[r2SCAN meta-GGA] LaIn2 (Fd-3m): electrons per atom (filled shells, La 5d) = 2.2, band centre from the Fermi level (filled shells, La 5d) = -1.65 eV, electrons per atom (filled shells, La 4f) = 0.1, band centre from the Fermi level (filled shells, La 4f) = -1.14 eV, electrons per atom (filled shells, In 5s) = 1.1, band centre from the Fermi level (filled shells, In 5s) = -5.58 eV